KNa$_{2}$O$_{2}$H (space group I4mm), barium incorporated on the potassium sublattice (Ba$_{K}$) | r2SCAN with HSE06 band edges | (+1/0) thermodynamic transition level above the valence band edge 3.80 eV | (+1/0) thermodynamic transition level below the conduction band edge 0.04 eV
Al$_{8}$Cr$_{4}$Y (space group I4/mmm) | r2SCAN | electronic density of states at the Fermi level N(E$_{F}$) 0.28 per eV per atom
Tb$_{3}$SmLi$_{4}$Se$_{8}$ (space group R$\bar{3}$m) | r2SCAN shifted to the HSE06 gap (remark: 4f levels left out) | computed absorption onset energy minus bandgap 1.06 eV | absorption threshold for vertical transitions at α = 10 μm⁻¹ 3.39 eV | α at 589 nm (direct transitions only) 0.00 per μm | limiting efficiency of a 0.5-micrometre-thick solar cell based on the direct absorption spectrum 1.7 %
monoclinic lanthanum tantalate, tantalum interstitial (Ta$_{i}$), in the growth that favours it most | r2SCAN with HSE06 band edges (remark: further charges may be stable) | energy of formation for net charge +5 with the electron chemical potential at the VBM -15.95 eV | energy of formation for net charge +4 with the electron chemical potential at the VBM -12.00 eV | energy of formation for net charge +3 with the electron chemical potential at the VBM -8.16 eV | energy of formation for net charge +2 with the electron chemical potential at the VBM -3.98 eV
zinc-blende AlP (space group F-43m), Ti on Al's site | HSE06 | ZPL energy for electron capture by the +1 charge state 1.26 eV | reorganisation energy λ for electron capture by a centre of charge +1 0.21 eV | ⟨ħω⟩ (e⁻ capture, initial q = +1) 48 meV | lower bound on the Huang–Rhys factor S for electron capture in charge state +1 4.4 | classical ΔE$_{b}$ for nonradiative electron capture at charge +1 1.29 eV | luminescence band maximum for radiative capture of an electron by the defect with charge +1 1.04 eV
beta-MnNi, +3% uniaxial strain along [001] | HSE06 | density of states within about 0.2 eV of the Fermi energy 0.131 states/eV per atom | spin polarization around the Fermi energy 99.99 % | maximum spin magnetic moment on a single atom 4.082 μB | strain energy per atom 3.884 meV per atom | σ$_{uniaxial}$ (tensile > 0) 3.882 GPa
Na2NiSeS (space group Cmc21) | r2SCAN | number of 3d electrons per nickel atom in filled states 8.8 | VBM-referenced center of mass of the occupied Ni 3d partial DOS -1.36 eV | number of 4p electrons per selenium atom in filled states 4.9 | VBM-referenced center of mass of the occupied Se 4p partial DOS -2.96 eV | number of 3p electrons per sulfur atom in filled states 5.0 | VBM-referenced center of mass of the occupied S 3p partial DOS -3.07 eV
CuLaBaSe$_{3}$ (space group Pnma) | r2SCAN+rVV10 | conduction-band effective mass 0.79 m₀
3R-calcium disilicide, (10$\bar{1}$4)-oriented surface, top layer Si, then Ca | r2SCAN | shift of the outer Si atoms toward the vacuum, relative to the slab midplane -0.17 Å
TbHg(100)/monoclinic Ga$_{2}$O$_{3}$(100) stack | r2SCAN+rVV10 (remark: this method failed a lab check: work of separation) | work per unit area to separate the interface into two free surfaces 2.70 J m⁻²
Zn3BeO4 (space group Pmn21), interstitial Be | r2SCAN with HSE06 band edges (remark: further charges may be stable) | (+2/+1) thermodynamic transition level above the valence band edge 3.26 eV | (+2/+1) thermodynamic transition level below the conduction band edge 0.22 eV | (+1/0) thermodynamic transition level below the conduction band edge 0.06 eV
PaGe$_{3}$ (space group Pm$\bar{3}$m) | r2SCAN | lightness in the CIE L*a*b* color space 79 | CIELAB a* 0.00 | yellowness (b*) 0.00 | CIELAB chroma C* 0.00
In$_{5}$CoGd (space group P4/mmm) | r2SCAN | ρλ product along the least favorable axis 29.8 ×10⁻¹⁶ Ω m²
NiFe(PO4)2 (space group R3) | HSE06 | computed band gap 1.6 eV
Mn$_{4}$TaTi (space group P6$_{3}$mc) | r2SCAN (remark: the magnetic order is undecided) | μ_0M_s 0.35 T | spin polarization ratio at the Fermi energy (absolute value) 24 %
Nb4O5 (space group P42/nmc), +2.4% biaxial strain in the (100) plane, other dimensions held | r2SCAN | optical reflectivity at a wavelength of 589 nm 44.69 % | index of refraction at 589 nm 4.346 | imaginary part of the refractive index at 589 nm 1.689 | index of refraction at 193 nm 1.955 | imaginary part of the refractive index at 193 nm 1.212
Cs2LiInBi2 (space group Ibam) | r2SCAN+rVV10 shifted to the HSE06 gap | RI at 589 nm (along a) 3.70 | refractive index along the b axis at 589 nm 3.59 | n$_{c}$(589 nm) 4.08
C$_{30}$H$_{32}$N$_{2}$O$_{2}$S$_{2}$Si$_{2}$ (space group P$\bar{1}$) | r2SCAN+rVV10 | energy separation between the two highest valence bands 0.19 eV
C$_{2}$H$_{10}$Ce$_{2}$F$_{10}$N$_{2}$ (space group C2/c), hole transport | r2SCAN with spin–orbit coupling (remark: The holes are so heavy that they may hop rather than move in bands, which the calculation assumes) | Seebeck coefficient at 300 K and a carrier concentration of 1e+18 cm⁻³ 762 μV K⁻¹ | Seebeck coefficient at 300 K and a carrier concentration of 1e+19 cm⁻³ 564 μV K⁻¹ | Seebeck coefficient at 300 K and a carrier concentration of 1e+20 cm⁻³ 366 μV K⁻¹ | Seebeck coefficient at 300 K and a carrier concentration of 1e+21 cm⁻³ 170 μV K⁻¹
Rh2O3(II)-type indium oxide, carbon incorporated on the oxygen sublattice (C$_{O}$), site 8d at 0.15 0.39 0.4 | r2SCAN with HSE06 band edges (remark: further charges may be stable) | (+1/0) thermodynamic transition level above the valence band edge 2.46 eV | (+1/0) thermodynamic transition level below the conduction band edge 0.01 eV
lacroixite (NaAl(PO₄)F) | HSE06 | computed minimum vertical gap between the valence and conduction bands 7.75 eV
HoRh₃C (space group Pm3̄m) | r2SCAN (remark: metallic, and in good metals electrons carry most of the heat) | Pugh's ratio B/G 2.57 | speed of longitudinal sound waves 5.39 km/s | shear wave velocity 2.73 km/s | average elastic wave velocity v$_{m}$ 3.06 km/s | T$_{Debye}$ 377 K | κ$_{L}$,min 1.0 W/mK
Sn$_{4}$Sb$_{2}$TeSe (space group Fmm2) | HSE06 | computed band gap including spin-orbit coupling 0.00 eV
alpha-gallium germanium telluride | r2SCAN+rVV10 | Pugh's ratio B/G 1.45 | speed of longitudinal sound waves 3.43 km/s | shear wave velocity 2.05 km/s | average elastic wave velocity v$_{m}$ 2.27 km/s | T$_{Debye}$ 224 K | κ$_{L}$,min 0.46 W/mK